Computed values

According to DD-r²SCANH with spin-orbit coupling, orthorhombic La3InO6 in #36 has a calculated Eg of 5.2 eV.
According to r2SCAN, ScHfCuGa in F-43m has a site-resolved magnetic moment (Sc) of 0.26 μB, a site-resolved magnetic moment (Hf) of 0.25 μB, a site-resolved magnetic moment (Cu) of 0.05 μB and a site-resolved magnetic moment (Ga) of -0.03 μB.
According to rev-vdW-DF2, tetragonal Pt2Si has a frequency of the lowest Γ-point optical mode (negative values denote imaginary frequencies) of 132.8 cm^-1.
At the HSE06 level, monoclinic CaMn(SO4)2 in #12 shows a high-frequency relative permittivity of 2.54, an index of refraction of 1.59, a Δn of 0.012, a sub-gap reflectivity R of 0.053 and an electronic contribution to the polarizability of 12.6 Å³ per formula unit.
At the r²SCAN, against HSE06's band edges level, the P interstitial in hexagonal InAlO3 in #194 shows a donor level below the CBM of 0.90 eV and an energy separation between the deepest defect level and the nearest band edge of 1.50 eV.
At the r²SCAN with HSE06 band edges level, Cl on C's site in 3C-SiC in F-43m (remark: further charges may be stable) shows a trap level Et − Ev (+3/+2) of 1.45 eV, a trap depth Ec − Et (+3/+2) of 0.78 eV, a trap level Et − Ev (+2/+1) of 1.80 eV, a trap depth Ec − Et (+2/+1) of 0.43 eV and a trap depth Ec − Et (+1/0) of 0.04 eV.
According to LDA, rhombohedral Bi in #166 (ε_biax = +0.8% in the (11-20) plane) has a frequency of the lowest Γ-point optical mode (negative values denote imaginary frequencies) of 65.70 cm^-1.
At the PBEsol level, tetragonal BeCd4Se5 in #82 shows a frequency of the lowest Γ-point optical mode (negative values denote imaginary frequencies) of 51.16 cm^-1.
At the r2SCAN level, Ge2TaNbS4 in P-6m2 shows a modulus of rigidity of 39.3 GPa, a Young's modulus of elasticity of 101 GPa, a Poisson ratio (ν) of 0.28, a crystal density of 5.80 g/cm3, a bulk modulus B of 76.9 GPa and a universal anisotropic index of 2.6.
According to r²SCAN+rVV10, hexagonal Co(10-11) on MgF2(100) (remark: this method failed a lab check: work of separation) has an interface separation energy of 0.506 J/m^2.
At the PBEsol level, rhombohedral Lu2In2GaN5 in #166 (remark: doubtful) shows an ε(0) of 44.
At the r2SCAN level, tetragonal BaPt2S3 in #92 (300 K) shows a phonon thermal conductivity in the a direction inside one 100 nm grain of 1.4 W m-1 K-1, a κL ∥ b (within one 100 nm grain) of 1.4 W m-1 K-1 and a phonon thermal conductivity in the c direction inside one 100 nm grain of 0.96 W m-1 K-1.
At the r2SCAN level, cubic Ba4AsS3 in #221 (ε_biax = +1.2% in the (111) plane) shows a V/N of 35 Å³/atom.
At the r²SCAN+rVV10 shifted to the HSE06 gap level, monoclinic RbSnPS4 in #11 shows a calculated E_onset − Eg of 0.07 eV, a threshold energy for direct absorption of 10 per micrometer of 3.28 eV, an absorption coefficient at 589 nm from direct transitions of 0.00 per μm and a photovoltaic efficiency limit of a 0.5 μm film from direct optical transitions of 12.1 %.
At the r2SCAN level, tetragonal Na5Mg6Zn4Al5S20 in #82 shows a crystal density of 2.45 g/cm3, a formation energy ΔEcp relative to the most competing phases of 39 meV per atom and a cohesive energy Ec of 3.83 eV atom⁻¹.
According to r2SCAN, trigonal GaAl2N3 in #164 (4 GPa) has a frequency of the lowest Γ-point optical mode (negative values denote imaginary frequencies) of 171.9 cm^-1, an orientation-averaged phonon thermal conductivity at 300 K of 26.01 W m-1 K-1, a κL perpendicular to c at 300 K of 27.20 W m-1 K-1, a κph ∥ c at 300 K of 23.64 W m-1 K-1 and an average κL at 300 K (isotopically pure) of 26.21 W m-1 K-1.
According to r2SCAN, orthorhombic Y4Ni3Si in #25 has a ⟨V_Bader⟩(Y) of 17.0 Å3, a ⟨V_Bader⟩(Ni) of 23.8 Å3 and a ⟨V_Bader⟩(Si) of 26.4 Å3.
According to r2SCAN, rhombohedral ZrNb3C3 in #160 (1.5 GPa) has a volume change of -0.676 %.
According to r²SCAN+rVV10, orthorhombic KSnAsS5 in #55 has a mean phonon frequency ⟨ω⟩ for K atoms of 95 cm^-1, a mean phonon frequency ⟨ω⟩ for Sn atoms of 133 cm^-1, a mean phonon frequency ⟨ω⟩ for As atoms of 175 cm^-1 and a mean phonon frequency ⟨ω⟩ for S atoms of 236 cm^-1.
According to r2SCAN, cubic CuBC4N4 in #215 (under uniaxial strain of -3% in the [001] direction) has a crystal density of 1.903 g/cm3, an average nearest-neighbor distance of 1.273 Å, a shortest B–neighbor distance in the first coordination shell of 1.583 Å, a distance from B to its farthest first-shell neighbor of 1.583 Å and an average lateral strain of 1.382 %. Experimentally, unstrained CuBC4N4 (P-43m) has a density of 1.94 g/cm³ (experimental density, not X-ray).
At the r²SCAN with HSE06 band edges level, the H interstitial in titanite-type CaGe2O5 in #15 (in the growth regime where the defect forms most readily) shows a defect formation energy ΔHD,q (q = +1, EF = EV) of -2.02 eV and a defect formation energy ΔHD,q (q = -1, EF = EV) of 6.29 eV.
At the r2SCAN level, sulvanite Cu3NbSe4 in P-43m shows an electron band mass of 1.10 m0.
At the LDA level, orthorhombic LaNiAl2 in #63 shows a mean density of states in a window of roughly ±0.2 eV centred on EF of 0.619 states/eV per atom.
At the r2SCAN level, La3ThSi8 in P6/mmm shows a ΔEf of -0.7 eV atom⁻¹.
At the r²SCAN+rVV10 level, a-(TiO2)0.8(ZrO2)0.2 (remark: a learned potential made the glass) shows a mean Born effective charge (BEC) on oxygen atoms of -2.63 e, a mean Born effective charge (BEC) on titanium atoms of 5.18 e and a mean Born effective charge (BEC) on zirconium atoms of 5.61 e.
At the SevenNet-l3i5 (machine-learned potential) level, orthorhombic TiSe2 in #62 (remark: doubtful: it relaxed to a cell whose proportions differ from the given one's by over 8%) shows a frequency of the lowest Γ-point optical mode (negative values denote imaginary frequencies) of 28.37 cm^-1.
According to r²SCAN+U, Mn2AlO4 in Pnma has a maximum spin moment within an atomic sphere of 4.19 μB, an average spin splitting in the highest 1 eV of occupied states of 0.018 eV, a mean spin splitting ⟨ΔEs⟩ of the empty bands (lowest 1 eV) of 0.004 eV and an altermagnetic stabilisation energy, min E_other − min EAM of 2.1 meV per magnetic atom.
At the PBEsol level, rhombohedral Pd3C in #167 shows a mean density of states in a window of roughly ±0.2 eV centred on EF of 0.449 states/eV per atom.
According to r2SCAN, monoclinic Yb2ScTaO6 in #14 has an Yb 5d electron count per atom (filled states) of 0.9, an Yb 5d-band center vs. VBM (occupied states) of -6.40 eV, an Yb 4f electron count per atom (filled states) of 13.7, an Yb 4f-band center vs. VBM (occupied states) of -0.09 eV, a Sc 3d electron count per atom (filled states) of 1.2 and a Sc 3d-band center vs. VBM (occupied states) of -6.27 eV.
At the r²SCAN with HSE06 band edges level, the H interstitial in cubic Mg3ZnS4 in #215 (in the growth regime where the defect forms most readily) shows an E_form (EF at midgap) of 1.72 eV.
At the r2SCAN level, triclinic ZnTiSb2O6 in #1 shows a calculated smallest direct gap including spin–orbit coupling (SOC) of 2.98 eV.
At the r2SCAN level, cubic ErPtSb in #216 shows an Er 5d electron count per atom (filled states) of 2.2, an Er 5d-band center vs. VBM (occupied states) of -3.20 eV, a Pt 5d electron count per atom (filled states) of 9.0, a Pt 5d-band center vs. VBM (occupied states) of -3.99 eV, a Sb 5s electron count per atom (filled states) of 1.5 and a Sb 5s-band center vs. VBM (occupied states) of -10.30 eV.